Simulation summary

At the DFT-r2SCAN level, rhombohedral TlBiS2 (R-3m) shows a cell volume (hexagonal axes) of 327.6 Å³ and a number of formula units Z of 3.
According to DFT-PBEsol, tetragonal CoNiAl2 (P4mm) has a cell volume V (4 atoms) of 48.68 Å³ and a volume per atom of 12.17 Å³.
At the DFT (LDA) level, tetragonal TlCdF2Cl (P4mm) shows a unit-cell volume of 98.00 Å³ and a number of formula units Z of 1.
According to rev-vdW-DF2, tetragonal CdPbO2 (P4mm) has a unit-cell volume (12 atoms) of 211.0 Å³.
At the DFT-r2SCAN level, tetragonal CaNdTe2 (P4/nmm) shows a unit cell volume of 257.2 Å³ and a number of formula units Z of 2.
At the r²SCAN+rVV10 level, trigonal InGeSe3 (P-31m) shows a unit cell volume of 256.1 Å³, a number of atoms in the cell of 10 and a volume per atom of 25.61 Å³.
According to HSE06+D3, tetragonal In7GaSb8 (P-4m2) has a unit cell volume of 521.6 Å³ and a number of formula units Z of 1.
At the DFT-r2SCAN level, CdInSbTe (Pmn21) shows a cell volume of 282.2 Å³ and a number of formula units Z of 2.
According to r²SCAN+rVV10, rhombohedral TlGe3SbTe5 (R3m) has a unit cell volume (hexagonal axes, Z = 3) of 882.3 Å³.
According to DFT-PBE, tetragonal Cr6Fe8Ni8As7 (I-42m) has a cell volume V of 732.5 Å³ and a number of atoms in the cell of 58.
According to PBE+D3(BJ), InGaSe2 (R3m) has a volume of the conventional unit cell (hexagonal axes) of 320.5 Å³, a number of formula units Z of 3 and a volume per atom of 26.71 Å³.
At the DFT-PBE level, hexagonal TaFe6Si6 (P6/mmm) (remark: not the ground state) shows a unit-cell volume (13 atoms) of 158.1 Å³.
At the DFT-PBE level, cubic Eu2HgBi (Fm-3m) shows a cell volume V (Z = 4) of 499.5 Å³.
According to DFT-r2SCAN, tetragonal BaLaO(BO3) (P-421m) has a unit cell volume of 219.9 Å³ and a number of atoms in the cell of 14.
According to DFT-r2SCAN, hexagonal ScAuAl (P-62m) has a volume of the unit cell (Z = 3) of 165.2 Å³.
According to LAK, tetragonal TiAgZnSn (P4mm) has a cell volume (Z = 1) of 76.64 Å³.
At the DFT-HSE06 level, K2MgH4 (I4/mmm) shows a cell volume V (14 atoms) of 219.5 Å³.
At the DFT-r2SCAN level, Ga2O3 (P1) shows a cell volume of 106.6 Å³, a number of formula units Z of 2 and a volume per atom of 10.66 Å³.
At the DFT-r2SCAN level, MnFe6H (I4/mmm) shows a volume of the conventional unit cell of 173.0 Å³ and a number of atoms in the cell of 16.
At the EAM (force field) level, TaMo6 (R-3m) shows a conventional cell volume (hexagonal axes, 21 atoms) of 333.7 Å³ and a volume per atom of 15.89 Å³.
According to SevenNet-0 (machine-learned potential), monoclinic Ge2SSe3 (C2) has a cell volume of 680.4 Å³ and a number of formula units Z of 4.
At the DFT-r2SCAN level, L21 Ru2MnSn shows a volume of the unit cell (16 atoms) of 239.0 Å³.
According to DFT-r2SCAN, tetragonal Ru5Al8 (I4/mmm) has a unit cell volume (Z = 2) of 352.6 Å³.
According to PET-OMAD-S (machine-learned potential), tetragonal Ag4BC (P4/mmm) has a unit cell volume of 84.13 Å³, a number of formula units Z of 1 and a volume per atom of 14.02 Å³.